trigonal HfVS₃Te (P3m1, trigonal), +1.5% biaxial strain in the (0001) plane
functional: DFT (LDA)
magnetic moment: 0.19 μB/atom

tetragonal MnCo₅ (P4/mmm, tetragonal)
functional: DFT-r2SCAN
log moment slope with log volume: 0.45
hydrostatic bulk modulus: 185 GPa

orthorhombic MgZnTe₂ (Pmn2₁, orthorhombic), at 300 K
functional: r2SCAN+rVV10
lattice thermal conductivity (a): 10 W/(m K)
lattice thermal conductivity (b): 8.8 W/(m K)
lattice thermal conductivity (c): 9.2 W/(m K)

hexagonal La₁₀Ga₃Bi₃ (P-62m, hexagonal)
functional: DFT-r2SCAN
absorption of a small sphere in water (400 to 700 nm): 19 μm²/μm³
absorption of a small sphere in water (700 to 1350 nm): 5.3 μm²/μm³

trigonal SnSi₂Ge₃ (P3m1, trigonal)
functional: MS0
density of states within about 0.2 eV of the Fermi level: 0.017 states/eV per atom

Ca4BiPO (I4mm)
functional: DFT-r2SCAN
electronic permittivity: 7.47
ionic permittivity: 13.0
refractive index: 2.73
birefringence: 0.101
reflectance below the gap: 0.216
electronic polarisability: 27.9 Å³ per formula unit

crystalline ScZrC2 on amorphous ZrO2 with 4.5 O/nm² between them
functional: DFT-r2SCAN
remark: a learned potential made the glass; this method failed its lab check
effective work function: 3.619 eV

trigonal GeO₂ (10-10) with a hexagonal SrAg₅ (0001) overlayer
functional: r2SCAN+rVV10 with HSE06 band edges
remark: this method failed a lab check: a barrier's change between two metals on one substrate
electron barrier: 1.72 eV
hole barrier: 3.71 eV

monoclinic CaTiSiO₅ (C2/c, monoclinic), conduction electrons
functional: HSE06+SOC
highest power factor over relaxation time (300 K): 22 ×10¹⁰ W/(m K² s)
highest power factor over relaxation time (600 K): 51 ×10¹⁰ W/(m K² s)
highest power factor over relaxation time (900 K): 65 ×10¹⁰ W/(m K² s)

tetragonal Cd₂GeSe₄ (I-42m, tetragonal)
functional: r2SCAN+rVV10
lattice thermal conductivity in its best direction at 300 K by the Boltzmann equation in r2SCAN: 3.55 W/(m K)

tetragonal K₂PuO₄ (I4/mmm, tetragonal)
functional: DFT-r2SCAN
sizes of spin moments (with spin-orbit coupling, Pu): 1.70 μB

tetragonal Ag₄SbTe (P4/mmm, tetragonal)
functional: DFT-r2SCAN
volume: 23.8 Å³/atom